r²SCAN+U run on Cs2CoF6 (Fm-3m, #225), (331) slab, terminated by 2 F, with Cs beneath finished: surface energy per unit area = 0.2 J/m2
DFT (r2SCAN) run on AlRhF6 (Fm-3m, #225), (100) slab finished: surface energy per unit area = 0.7 J/m2
DFT (r2SCAN) run on ScNb2Al4 (I4/mmm, #139), (101) slab, terminated by 2 Al, with Nb beneath finished: surface energy per unit area = 1.9 J/m2
DFT (PBEsol) run on Pd2AuAg2In2 (C2/m, #12), (100) slab, 13.7 Å film finished: surface energy per unit area = 1.1 J/m2
DFT (r2SCAN) run on Pb2Sn2SeTe3 (R-3m, #166), (10-10) slab, 5.1 Å film finished: surface energy per unit area = 0.2 J/m2
DFT (r2SCAN) run on MgBiS2Br (C2/m), (100) surface, 18.9 Å film finished: surface energy per unit area = 0.4 J/m2
r²SCAN+D4 run on Sb4S3 (R-3m, #166), (11-26) slab (remark: perhaps lowered by a distortion) finished: surface energy per unit area = 0.4 J/m2
DFT (r2SCAN) run on Ni2Pt3 (P-1), (121) surface finished: surface energy per unit area = 1.8 J/m2
r²SCAN+rVV10 run on HgSe (Pnma, #62), (021) slab finished: surface energy per unit area = 0.3 J/m2
DFT (r2SCAN) run on BiMoO4F (C2/m, #12), (11-1) slab, O-terminated, with Mo, O and 2 O beneath finished: surface energy per unit area = 0.4 J/m2
DFT (r2SCAN) run on Fe4Ni5 (I4/mmm), (100) surface finished: surface energy per unit area = 2.5 J/m2
r²SCAN+U run on MnTcO3 (Pnma, #62), (101) slab finished: surface energy per unit area = 1.8 J/m2